Computed values

DFT-r2SCAN run on m-zirconium(IV) oxide, pair made of F in an interstitial position and an Y atom occupying a Zr lattice site (F_i–Y_Zr) (remark: Y_Zr–F_i can rearrange into a lower defect; F_i can rearrange into a lower defect) finished: pair binding energy ((Y_Zr–F_i)^{-2} formed from Y_Zr^{-1} + F_i^{-1}, energy cost of separating the pair) = 0.22 eV
DFT-HSE06 run on h-BN in P63/mmc, Al on B's site next to N on B's site (remark: N_B(+2) may not be converged) finished: pair binding energy (Fermi level at the valence band maximum, energy cost of separating the pair) = 0.94 eV
DFT-r2SCAN run on monoclinic hafnium(IV) oxide, pair made of a Sr atom occupying a Hf lattice site and a Sc atom occupying a Hf lattice site (SrHf–ScHf) finished: pair binding energy ((Sc_Hf–Sr_Hf)^{-3} formed from Sc_Hf^{-1} + Sr_Hf^{-2}, energy cost of separating the pair) = -0.32 eV
DFT-r2SCAN run on zinc-blende indium monophosphide, pair made of H in an interstitial position and a S atom occupying a P lattice site (H_i–S_P) finished: pair binding energy ((S_P–H_i)^{+2} formed from S_P^{+1} + H_i^{+1}, energy cost of separating the pair) = -0.40 eV, pair binding energy ((S_P–H_i)^{0} formed from S_P^{+1} + H_i^{-1}, energy cost of separating the pair) = 0.59 eV
DFT-HSE06 run on beta-gallium sesquioxide, pair made of the Ga self-interstitial and a Ca atom occupying a Ga lattice site (Ga_i–Ca_Ga) finished: pair binding energy (Fermi level at the host's own trapped hole's level, energy cost of separating the pair) = 0.89 eV, pair binding energy (Fermi level in the middle of the gap, energy cost of separating the pair) = 1.62 eV, pair binding energy (Fermi level at the conduction band minimum, energy cost of separating the pair) = 0.77 eV, pair binding energy (neutral pair from neutral constituents, energy cost of separating the pair) = 4.19 eV
DFT-HSE06 run on 2H-aluminium nitride, pair made of a vacancy on the Al sublattice and a B atom occupying an Al lattice site (VAl–BAl) (remark: B_Al–v_Al can rearrange into a lower defect; v_Al can rearrange into a lower defect) finished: pair binding energy ((B_Al–V_Al)^{+1} formed from B_Al^{0} + V_Al^{+1}, energy cost of separating the pair) = 0.59 eV, pair binding energy ((B_Al–V_Al)^{0} formed from B_Al^{0} + V_Al^{0}, energy cost of separating the pair) = 0.51 eV, pair binding energy ((B_Al–V_Al)^{-1} formed from B_Al^{0} + V_Al^{-1}, energy cost of separating the pair) = 0.54 eV, pair binding energy ((B_Al–V_Al)^{-2} formed from B_Al^{0} + V_Al^{-2}, energy cost of separating the pair) = 0.45 eV, pair binding energy ((B_Al–V_Al)^{-3} formed from B_Al^{0} + V_Al^{-3}, energy cost of separating the pair) = 0.31 eV
DFT-HSE06 run on diamond cubic Si in Fd-3m, Bi on Si's site next to a vacancy of Si finished: pair binding energy ((Bi_Si–V_Si)^{+1} formed from Bi_Si^{+1} + V_Si^{0}, energy cost of separating the pair) = 1.38 eV, pair binding energy ((Bi_Si–V_Si)^{0} formed from Bi_Si^{+1} + V_Si^{-1}, energy cost of separating the pair) = 1.90 eV
PBE0 run on HfZrO4 (hafnium zirconate) in No. 7, pair made of a Si atom occupying a Hf lattice site and an Al atom occupying a Hf lattice site (SiHf–AlHf), chemically ordered alloy (remark: the host may rearrange around Al_Hf–Si_Hf(+1)) finished: pair binding energy ((Al_Hf–Si_Hf)^{+1} formed from Al_Hf^{0} + Si_Hf^{+1}, energy cost of separating the pair) = 0.49 eV
DFT-r2SCAN run on zinc-blende gallium monoarsenide in No. 216, pair made of a Zn atom occupying a Ga lattice site and an O atom occupying an As lattice site (ZnGa–OAs) finished: pair binding energy ((O_As–Zn_Ga)^{0} formed from O_As^{+1} + Zn_Ga^{-1}, energy cost of separating the pair) = 0.74 eV
DFT-HSE06 run on hexagonal gallium mononitride, pair made of H in an interstitial position and a C atom occupying a Ga lattice site (H_i–C_Ga) finished: pair binding energy (Fermi level at the valence band maximum, energy cost of separating the pair) = 1.53 eV, pair binding energy (Fermi level in the middle of the gap, energy cost of separating the pair) = 1.69 eV, pair binding energy (Fermi level at the conduction band minimum, energy cost of separating the pair) = 2.93 eV, pair binding energy (neutral pair from neutral constituents, energy cost of separating the pair) = 3.67 eV
DFT-r2SCAN run on α-quartz silicon(IV) oxide, pair made of a Mg atom occupying a Si lattice site and an Al atom occupying a Si lattice site (MgSi–AlSi) (remark: the host may rearrange around Al_Si–Mg_Si(0); the host may rearrange around Mg_Si(0)) finished: pair binding energy ((Al_Si–Mg_Si)^{0} formed from Al_Si^{0} + Mg_Si^{0}, energy cost of separating the pair) = 1.21 eV
PBE0 run on ZrSiO4 (zirconium(IV) silicate) in No. 141, pair made of a N atom occupying an O lattice site and a N atom occupying an O lattice site (NO–NO) (remark: N_O–N_O(+4) may not be converged; the host may rearrange around N_O–N_O(+4)) finished: pair binding energy ((N_O–N_O)^{+4} formed from N_O^{+2} + N_O^{+2}, energy cost of separating the pair) = 3.20 eV
PBE0 run on cubic diindium trioxide, pair made of a vacancy on the In sublattice and a W atom occupying an In lattice site (VIn–WIn) finished: pair binding energy ((W_In–V_In)^{0} formed from W_In^{+3} + V_In^{-3}, energy cost of separating the pair) = 3.89 eV
DFT-HSE06 run on diamond-cubic germanium, pair made of a C substitutional and an As substitutional (CGe–AsGe) finished: pair binding energy (Fermi level at the valence band maximum, energy cost of separating the pair) = -0.40 eV, pair binding energy (Fermi level in the middle of the gap, energy cost of separating the pair) = -0.40 eV, pair binding energy (Fermi level at the conduction band minimum, energy cost of separating the pair) = 0.14 eV, pair binding energy (neutral pair from neutral constituents, energy cost of separating the pair) = -0.03 eV
DFT-r2SCAN run on InGaZnO4 in P2/m, N on O's site next to a vacancy of Zn, an ordered alloy (remark: N_O–v_Zn(+2) can rearrange into a lower defect; the host may rearrange around N_O–v_Zn(+2); N_O–v_Zn can rearrange into a lower defect; N_O(+4) may not be converged) finished: pair binding energy ((N_O–V_Zn)^{+2} formed from N_O^{+4} + V_Zn^{-2}, energy cost of separating the pair) = 4.68 eV
DFT-HSE06 run on cubic Y2O3 in Ia-3, Ca on Y's site next to a vacancy of Y (remark: Ca_Y–v_Y(+2) can rearrange into a lower defect; the host may rearrange around Ca_Y–v_Y(+2); the host may rearrange around Ca_Y(+1); the host may rearrange around v_Y(+2); a lower state of v_Y(+2) may be missing) finished: pair binding energy (Fermi level at the host's own trapped hole's level, energy cost of separating the pair) = 0.21 eV
PBE0 run on rutile germanium(IV) oxide in No. 136, pair made of a N atom occupying an O lattice site and an Al atom occupying a Ge lattice site (NO–AlGe) (remark: Al_Ge–N_O(+3) has rearranged away from the named sites; the host may rearrange around N_O(+4)) finished: pair binding energy ((Al_Ge–N_O)^{+3} formed from Al_Ge^{-1} + N_O^{+4}, energy cost of separating the pair) = 2.80 eV
PBE0 run on β-trisilicon tetranitride, pair made of a P atom occupying a Si lattice site and a Hf atom occupying a Si lattice site (PSi–HfSi) (remark: some electrons of Hf_Si(-2) may be the host's own) finished: pair binding energy ((Hf_Si–P_Si)^{-3} formed from Hf_Si^{-2} + P_Si^{-1}, energy cost of separating the pair) = 1.36 eV